Calculated properties

Calculations on BiMoSbSe5 (P-1) with r²SCAN+rVV10 yield a volume of the conventional unit cell of 1640 Å³, a number of atoms in the cell of 64 and a volume per atom of 25.63 Å³.
With HSE12s, we obtain for Ir5Ni (P4/mmm) a volume of the conventional unit cell (Z = 1) of 79.78 Å³ and a volume per atom of 13.30 Å³.
With SevenNet-0 (machine-learned potential), we obtain for TiRu7 (P-6m2) a volume of the conventional unit cell (Z = 1) of 114.4 Å³.
Calculations on ReRh (P4/mmm) with PET-OMAD-S (machine-learned potential) yield a volume of the conventional unit cell (Z = 1) of 27.88 Å³.
With r2SCAN, we obtain for Ag3AuSb4Te4 (Cm) a volume of the conventional unit cell of 694.2 Å³ and a number of formula units Z of 2.
Calculations on Sr2PdO3 (Immm) with PET-OMat-S (machine-learned potential) yield a volume of the conventional unit cell of 186.2 Å³ and a number of formula units Z of 2.
Calculations on Pb2SSe (Amm2) with rev-vdW-DF2 yield a volume of the conventional unit cell of 219.0 Å³, a number of atoms in the cell of 8 and a volume per atom of 27.37 Å³.
With r²SCAN+rVV10, we obtain for AsP3 (Pm) a volume of the conventional unit cell (Z = 1) of 84.52 Å³.
With r2SCAN, we obtain for NdScSi (I4/mmm) a volume of the conventional unit cell (12 atoms) of 293.9 Å³.
Calculations on Ga3Al3P2Sb4 (P3m1) with PBEsol yield a volume of the conventional unit cell of 311.4 Å³, a number of atoms in the cell of 12 and a volume per atom of 25.95 Å³.
Calculations on Cs2SrSn4 (P6_3mc) with PBE yield a volume of the conventional unit cell of 570.9 Å³ and a number of formula units Z of 2.
With PBEsol, we obtain for CsLiGe2 (Imm2) a volume of the conventional unit cell of 330.8 Å³ and a number of formula units Z of 2.